Calculated properties

Formula  Space group  System  Functional  Result
honeycomb layered Ni$_{2}$BiNa$_{3}$O$_{6}$  -  double counting: following, bands: r2scan, kelvin: 600  r2SCAN+DMFT at 600 K  proportion of states on the magnetic ions at the poorer edge of the DMFT band gap, defined as 0 if the gap is absent or set by a broad band 1 %
Zr6MnRu3Ga2O2  R-3m  double counting: fixed, bands: r2scan, kelvin: 600  r2SCAN+DMFT at 600 K with a fixed double counting  proportion of states on the magnetic ions at the poorer edge of the DMFT band gap, defined as 0 if the gap is absent or set by a broad band 0.00 %
AgCu$_{2}$Mn  No. 225  double counting: fixed, bands: r2scan, kelvin: 600  r2SCAN+DMFT at 600 K with a fixed double counting  proportion of states on the magnetic ions at the poorer edge of the DMFT band gap, defined as 0 if the gap is absent or set by a broad band 0.00 %; mean long-time local moment on manganese in dynamical mean-field theory 3.62 Bohr magnetons
Al$_{2}$Fe$_{6}$B  No. 225  double counting: fixed, bands: r2scan, kelvin: 600  r2SCAN+DMFT at 600 K with a fixed double counting  proportion of states on the magnetic ions at the poorer edge of the DMFT band gap, defined as 0 if the gap is absent or set by a broad band 0.00 %